DFT results

crystal & symmetry & theory & energy relative to the Imm2 order [meV/atom] \\
\hline
AsIn2PS6 & No. 47 & hybrid DFT (HSE06) & 0.336 \\